DFT results

Compound & Symmetry & System & Theory & Remark & Result \\
\hline
SrFe$_2$(P$_2$O$_7$)$_2$ & P$\bar{1}$, triclinic & for T = 600 K & r2SCAN+U & - & median mean free path (MFP) of heat-conducting phonons 2.8 nm; median speed of heat-carrying phonons 2.8 km/s; median heat-carrier lifetime 1.1 ps \\
Ti4BBi2 & I4/m & - & r2SCAN meta-GGA & - & 16 component of the elastic stiffness tensor in Voigt notation 6.3 GPa \\
LaAu$_{11}$Al & C2/m, monoclinic & - & r2SCAN meta-GGA & - & La 5d partial density of states at the Fermi level per eV per La atom 0.57; La 4f partial density of states at the Fermi level per eV per La atom 0.093; Au 5d partial density of states at the Fermi level per eV per Au atom 0.077; Al 3p partial density of states at the Fermi level per eV per Al atom 0.36 \\
Cs$_2$GeOS$_2$ & C2/m, monoclinic & - & r2SCAN+rVV10 shifted to the HSE06 gap & - & direct absorption edge (α = 1 μm⁻¹) 4.41 eV; calculated absorption edge offset above E$_g$ 0.32 eV; direct absorption edge (α = 10 μm⁻¹) 4.81 eV; direct optical absorption coefficient α at λ = 589 nm 0.00 per μm; ideal solar conversion efficiency of a 0.5 micron thick PV cell without phonon-assisted absorption 0.0 % \\
Fe$_6$CoGe & Fm$\bar{3}$m, cubic & - & r2SCAN meta-GGA & - & net magnetization 2.24 Bohr magnetons per atom \\
YMnGe & Pnma, orthorhombic & (101) surface, outermost layer YGe, subsurface Y & r2SCAN meta-GGA & - & mean in-plane tensile surface stress 1.1 N/m \\
TlHgGaF6 & P312 & - & r2SCAN meta-GGA & - & nearest-neighbour bond length d(Ga–F) 1.90 Å; nearest-neighbour bond length d(Hg–F) 2.31 Å; nearest-neighbour bond length d(Tl–F) 2.78 Å \\
Ir(001)/MgWO$_4$(010) (wolframite type) & - & - & r2SCAN+rVV10 & this method failed a lab check: a work of adhesion's change between two substrates & work of separation W$_{sep}$ 0.860 J/m^2; min(W$_{sep}$, 2γ_metal) 0.859 J/m^2; Young contact angle θ$_Y$ 139 deg \\
Fe$_6$TlGe & P4/mmm, tetragonal & - & r2SCAN meta-GGA & - & E$_f$ 0.16 eV/atom \\
RbVOF$_3$ & Pbam, orthorhombic & - & r2SCAN+U shifted to the HSE06 gap & - & n (E ∥ a, λ = 589 nm) 1.74; b-axis refractive index at 589 nm 1.52; refractive index along the c axis at 589 nm 1.49 \\
Sr3P2F & C2/c & - & r2SCAN+rVV10 & - & E$_f$ -1.96 eV/atom \\
Ca$_4$BiNTe & Cmcm, orthorhombic & - & r2SCAN+rVV10 & - & vib. free energy (50 K) 33 meV per atom; vib. free energy (100 K) 28 meV per atom; vib. free energy (200 K) 9 meV per atom; vib. free energy (298 K) -22 meV per atom; vib. free energy (600 K) -157 meV per atom; vib. free energy (1000 K) -395 meV per atom \\